| crystal | space group | theory | result |
|---|---|---|---|
| La5AlTe4 | I4/m | r²SCAN+rVV10 | absorptive part of the interband relative permittivity at 3 eV 4.1; absorptive part of the interband relative permittivity at 5 eV 7.5 |
| KNaHg2Br6 | R-3 | r²SCAN+rVV10 | electron effective mass m_n* (density of states) 0.54 m0; conduction band effective density of states N_c at room temperature 9.9e+18 per cm³; energy distance from the lowest conduction band to the next 0.71 eV; hole effective mass m_h* 2.4 m0; m_h* (DOS) 4.6 m0; N_v at room temperature 2.4e+20 per cm³ |